DFT results

DFT (r2SCAN) gives Li3NbS4 [Pmn21] a cell volume V (16 atoms) of 285.4 Å³. DFT (r2SCAN) gives rhombohedral Nb3Ru4In [R-3m] a cell volume (hexagonal axes, 24 atoms) of 381.0 Å³. r²SCAN+rVV10 predicts that Tl3NpTi2Te6 [C2/m] has a cell volume (24 atoms) of 751.4 Å³. DFT-PBEsol gives rhombohedral GaAl3O6 [R32] a unit cell volume (hexagonal axes) of 531.1 Å³ and a number of formula units Z of 6. PET-OMAD-S (machine-learned potential) gives BaIn4Bi2 [C2/m] (remark: doubtful: it relaxed to a cell whose proportions differ from the given one's by over 8%) a volume of the unit cell (Z = 2) of 425.7 Å³. DFT (r2SCAN) predicts that Nb5Ge3 [I4/mcm] has a volume of the conventional unit cell (Z = 4) of 537.6 Å³. DFT (r2SCAN) gives monoclinic Y2Cu2Au [C2/m] a volume of the unit cell of 412.2 Å³ and a number of atoms in the cell of 20. DFT (r2SCAN) gives Y2MgS4 [Cmc21] a volume of the unit cell (28 atoms) of 605.4 Å³ and a volume per atom of 21.62 Å³. LAK gives Pd2InSn [P4/mmm] a cell volume V (4 atoms) of 77.49 Å³. DFT (r2SCAN) gives CuZn2GaTe4 [I-42m] a unit-cell volume (Z = 2) of 446.9 Å³. MACE-MPA-0 (machine-learned potential) gives tetragonal Mg2HfSnO6 [P4/mmm] a cell volume V (Z = 1) of 131.9 Å³ and a volume per atom of 13.19 Å³. CHGNet 0.3.0 (machine-learned potential) predicts that cubic La2CoHfO6 [Fm-3m] (remark: not the ground state) has a cell volume (Z = 4) of 529.8 Å³. DFT-PBEsol gives BC8 elemental silicon a unit cell volume of 287.9 Å³ and a number of atoms in the cell of 16. DFT-PBE gives cubic Laves phase ZrZn2 a cell volume (Z = 8) of 402.7 Å³. DFT (r2SCAN) gives cubic Lu3Au3Sb4 [I-43d] a volume of the unit cell of 941.2 Å³ and a number of formula units Z of 4. DFT (r2SCAN) gives EuBi2S4 [Pnma] a conventional cell volume of 693.6 Å³, a number of formula units Z of 4 and a volume per atom of 24.77 Å³. PET-OMAD-S (machine-learned potential) predicts that orthorhombic KSrVO4 (potassium strontium orthovanadate) [Pnma] has a volume of the unit cell (Z = 4) of 424.7 Å³. r²SCAN+rVV10 gives triclinic HfCd7Sn8Sb8As8 [P1] a unit cell volume of 999.7 Å³ and a number of atoms in the cell of 32. hybrid DFT (HSE06) gives rhombohedral Ti3Mo3IrCu [R3] a cell volume V (hexagonal axes) of 358.9 Å³, a number of formula units Z of 3 and a volume per atom of 14.95 Å³. PET-OMAD-S (machine-learned potential) gives tetragonal NbRhAl2 [P4/mmm] a volume of the unit cell (4 atoms) of 59.04 Å³. hybrid DFT (HSE06) predicts that tetragonal Ta5NbN6 [I4/mmm] has a cell volume (Z = 2) of 301.7 Å³ and a volume per atom of 12.57 Å³. DFT (r2SCAN) gives hexagonal SrCa2(O2)3 [P-62m] a cell volume V of 270.0 Å³ and a number of atoms in the cell of 18. PET-OMAD-S (machine-learned potential) gives cubic Zr6InBi [Pm-3] a unit cell volume (8 atoms) of 174.6 Å³. EAM (force field) predicts that tetragonal WMoCuAl5 [P4/mmm] has a volume of the unit cell (Z = 1) of 129.3 Å³ and a volume per atom of 16.17 Å³. DFT (r2SCAN) gives monoclinic HfZr4N4 [C2/m] a conventional cell volume of 240.1 Å³ and a number of atoms in the cell of 18. DFT (r2SCAN) predicts that monoclinic TiSi6(BH4)4F24 [C2] has a conventional cell volume of 1356 Å³, a number of formula units Z of 2 and a volume per atom of 13.29 Å³. HSE12s predicts that orthorhombic Ag3Sn [Cmcm] has a cell volume V (16 atoms) of 314.8 Å³. r²SCAN+rVV10 gives Sn2SiO6 [P21] a volume of the unit cell of 419.8 Å³ and a number of atoms in the cell of 36. MACE-MPA-0 (machine-learned potential) predicts that orthorhombic Ga2SbAs [Imm2] has a volume of the conventional unit cell of 919.0 Å³ and a number of formula units Z of 8. Tersoff (force field) predicts that trigonal GeSi2 [P3m1] has a conventional cell volume of 125.1 Å³ and a number of atoms in the cell of 6. DFT (r2SCAN) predicts that tetragonal LaMn2Si2 [I4/mmm] has a unit-cell volume (Z = 2) of 184.9 Å³. SCAN+rVV10 gives orthorhombic K2Li2TiSe4 [C222] a cell volume V of 473.8 Å³ and a number of atoms in the cell of 18.